Computed values

Compound  Symmetry  Method  m$_{e}$* [m₀]
AgBOF$_{2}$  P2$_{1}$/c, no. 14  r2SCAN  0.59